{"formula": "BaUZrO6", "sg": "P-31c", "xc": "r2SCAN meta-GGA", "V_zz at the Ba nucleus [×10²¹ V/m²]": -2.60, "barium electric field gradient (EFG) asymmetry parameter": 0.00, "absolute value of the nuclear quadrupole coupling constant of barium [MHz]": 14.8, "highest Ba NQR frequency [MHz]": 7.40, "V_zz at the U nucleus [×10²¹ V/m²]": 32.2, "uranium electric field gradient (EFG) asymmetry parameter": 0.00}
{"formula": "MnIr3Al4", "sg": "Pmmm", "xc": "r2SCAN meta-GGA", "V_zz at the Mn nucleus [×10²¹ V/m²]": -3.94, "manganese electric field gradient (EFG) asymmetry parameter": 0.06, "absolute value of the nuclear quadrupole coupling constant of manganese [MHz]": 31.5, "highest Mn NQR frequency [MHz]": 9.44}
{"formula": "LiSc2SnO", "sg": "P4/mmm", "xc": "r2SCAN meta-GGA", "V_zz at the Li nucleus [×10²¹ V/m²]": -0.09, "lithium electric field gradient (EFG) asymmetry parameter": 0.00, "absolute value of the nuclear quadrupole coupling constant of lithium [MHz]": 0.085, "highest Li NQR frequency [MHz]": 0.043, "V_zz at the Sc nucleus [×10²¹ V/m²]": 3.75, "scandium electric field gradient (EFG) asymmetry parameter": 0.82}
{"formula": "Ta4NiSi", "sg": "P4/mcc", "xc": "r2SCAN meta-GGA", "V_zz at the Ta nucleus [×10²¹ V/m²]": 9.86, "tantalum electric field gradient (EFG) asymmetry parameter": 0.33, "absolute value of the nuclear quadrupole coupling constant of tantalum [MHz]": 756, "highest Ta NQR frequency [MHz]": 160, "V_zz at the Ni nucleus [×10²¹ V/m²]": 5.06, "nickel electric field gradient (EFG) asymmetry parameter": 0.00}
{"formula": "NdNi2Ge2", "sg": "I4/mmm", "xc": "r2SCAN meta-GGA", "V_zz at the Ni nucleus [×10²¹ V/m²]": 0.52, "nickel electric field gradient (EFG) asymmetry parameter": 0.00, "absolute value of the nuclear quadrupole coupling constant of nickel [MHz]": 2.04, "highest Ni NQR frequency [MHz]": 1.02, "V_zz at the Ge nucleus [×10²¹ V/m²]": 9.01, "germanium electric field gradient (EFG) asymmetry parameter": 0.00}
{"formula": "Sc2HfNi3", "sg": "Cmmm", "xc": "r2SCAN meta-GGA", "V_zz at the Sc nucleus [×10²¹ V/m²]": 0.49, "scandium electric field gradient (EFG) asymmetry parameter": 0.70, "absolute value of the nuclear quadrupole coupling constant of scandium [MHz]": 2.60, "highest Sc NQR frequency [MHz]": 0.528, "V_zz at the Hf nucleus [×10²¹ V/m²]": -4.07, "hafnium electric field gradient (EFG) asymmetry parameter": 0.96}
{"formula": "La3CoAg", "sg": "C2/m", "xc": "r2SCAN meta-GGA", "V_zz at the Co nucleus [×10²¹ V/m²]": -4.40, "cobalt electric field gradient (EFG) asymmetry parameter": 0.93, "absolute value of the nuclear quadrupole coupling constant of cobalt [MHz]": 44.7, "highest Co NQR frequency [MHz]": 8.68, "V_zz at the Ag nucleus [×10²¹ V/m²]": -7.48, "silver electric field gradient (EFG) asymmetry parameter": 0.08}
{"formula": "SrPt5Ge3", "sg": "Cmcm", "xc": "r2SCAN meta-GGA", "V_zz at the Sr nucleus [×10²¹ V/m²]": -0.99, "strontium electric field gradient (EFG) asymmetry parameter": 0.08, "absolute value of the nuclear quadrupole coupling constant of strontium [MHz]": 7.30, "highest Sr NQR frequency [MHz]": 1.22}
{"formula": "V3CoNi4", "sg": "I4/mmm", "xc": "r2SCAN meta-GGA", "V_zz at the Co nucleus [×10²¹ V/m²]": -4.54, "cobalt electric field gradient (EFG) asymmetry parameter": 0.00, "absolute value of the nuclear quadrupole coupling constant of cobalt [MHz]": 46.1, "highest Co NQR frequency [MHz]": 9.87, "V_zz at the Ni nucleus [×10²¹ V/m²]": -1.69, "nickel electric field gradient (EFG) asymmetry parameter": 0.73}
{"formula": "NaTlP2O6", "sg": "C2/c", "xc": "r2SCAN meta-GGA", "V_zz at the Na nucleus [×10²¹ V/m²]": -2.62, "sodium electric field gradient (EFG) asymmetry parameter": 0.23, "absolute value of the nuclear quadrupole coupling constant of sodium [MHz]": 6.58, "highest Na NQR frequency [MHz]": 3.32, "V_zz at the Tl nucleus [×10²¹ V/m²]": 3.24, "thallium electric field gradient (EFG) asymmetry parameter": 0.53}
{"formula": "Sr2Zn2Ga", "sg": "C2/c", "xc": "r2SCAN meta-GGA", "V_zz at the Sr nucleus [×10²¹ V/m²]": 4.45, "strontium electric field gradient (EFG) asymmetry parameter": 0.45, "absolute value of the nuclear quadrupole coupling constant of strontium [MHz]": 32.8, "highest Sr NQR frequency [MHz]": 5.37, "V_zz at the Zn nucleus [×10²¹ V/m²]": 3.17, "zinc electric field gradient (EFG) asymmetry parameter": 0.75}
{"formula": "Fe4Pd15Sb", "sg": "P4/mmm", "xc": "r2SCAN meta-GGA", "V_zz at the Sb nucleus [×10²¹ V/m²]": 2.92, "antimony electric field gradient (EFG) asymmetry parameter": 0.00, "absolute value of the nuclear quadrupole coupling constant of antimony [MHz]": 38.3, "highest Sb NQR frequency [MHz]": 11.5}
{"formula": "La2Y4Sn3O2", "sg": "I4/mmm", "xc": "r2SCAN meta-GGA", "V_zz at the O nucleus [×10²¹ V/m²]": 0.04, "oxygen electric field gradient (EFG) asymmetry parameter": 0.00, "absolute value of the nuclear quadrupole coupling constant of oxygen [MHz]": 0.026, "highest O NQR frequency [MHz]": 0.008}
{"formula": "CuCoTeO6", "sg": "Pc", "xc": "r²SCAN+U", "V_zz at the Cu nucleus [×10²¹ V/m²]": -0.62, "copper electric field gradient (EFG) asymmetry parameter": 0.73, "absolute value of the nuclear quadrupole coupling constant of copper [MHz]": 3.31, "highest Cu NQR frequency [MHz]": 1.80, "V_zz at the Co nucleus [×10²¹ V/m²]": -1.98, "cobalt electric field gradient (EFG) asymmetry parameter": 0.21}
{"formula": "VGeSb", "sg": "P4/nmm", "xc": "r2SCAN meta-GGA", "V_zz at the V nucleus [×10²¹ V/m²]": -4.09, "vanadium electric field gradient (EFG) asymmetry parameter": 0.00, "absolute value of the nuclear quadrupole coupling constant of vanadium [MHz]": 5.14, "highest V NQR frequency [MHz]": 1.10, "V_zz at the Ge nucleus [×10²¹ V/m²]": -10.7, "germanium electric field gradient (EFG) asymmetry parameter": 0.00}
{"formula": "BaGe2", "sg": "P4332", "xc": "r2SCAN meta-GGA", "V_zz at the Ba nucleus [×10²¹ V/m²]": 4.60, "barium electric field gradient (EFG) asymmetry parameter": 0.00, "absolute value of the nuclear quadrupole coupling constant of barium [MHz]": 26.3, "highest Ba NQR frequency [MHz]": 13.1, "V_zz at the Ge nucleus [×10²¹ V/m²]": -11.7, "germanium electric field gradient (EFG) asymmetry parameter": 0.00}